compound, symmetry, method, result
Ba4ScNb3O12, Im-3m, r²SCAN, ⟨V_Bader⟩(Ba) 21.5 Å3; ⟨V_Bader⟩(Sc) 8.3 Å3; ⟨V_Bader⟩(Nb) 9.6 Å3; ⟨V_Bader⟩(O) 12.9 Å3
Nb3AuZn, P213, r²SCAN, ⟨V_Bader⟩(Nb) 16.8 Å3; ⟨V_Bader⟩(Au) 21.1 Å3; ⟨V_Bader⟩(Zn) 13.2 Å3
LaAc(BO3)2, C2/c, r²SCAN, ⟨V_Bader⟩(La) 18.1 Å3; ⟨V_Bader⟩(Ac) 21.6 Å3; ⟨V_Bader⟩(B) 1.6 Å3; ⟨V_Bader⟩(O) 15.5 Å3
Ba2Cu4USe6, P21/c, r²SCAN, ⟨V_Bader⟩(Ba) 27.0 Å3; ⟨V_Bader⟩(Cu) 13.6 Å3; ⟨V_Bader⟩(U) 20.3 Å3; ⟨V_Bader⟩(Se) 29.9 Å3
Ca3In2Sn4, C2/m, r²SCAN, ⟨V_Bader⟩(Ca) 16.2 Å3; ⟨V_Bader⟩(In) 28.5 Å3; ⟨V_Bader⟩(Sn) 39.2 Å3
Ba2RhPdIn6, Immm, r²SCAN, ⟨V_Bader⟩(Ba) 30.4 Å3; ⟨V_Bader⟩(Rh) 22.8 Å3; ⟨V_Bader⟩(Pd) 22.8 Å3; ⟨V_Bader⟩(In) 29.2 Å3
La2PdZn4Ga3, P-4m2, r²SCAN, ⟨V_Bader⟩(La) 22.8 Å3; ⟨V_Bader⟩(Pd) 21.4 Å3; ⟨V_Bader⟩(Zn) 16.9 Å3; ⟨V_Bader⟩(Ga) 20.0 Å3
Mg5IrAg4, P4/mmm, r²SCAN, ⟨V_Bader⟩(Mg) 5.9 Å3; ⟨V_Bader⟩(Ir) 28.9 Å3; ⟨V_Bader⟩(Ag) 28.6 Å3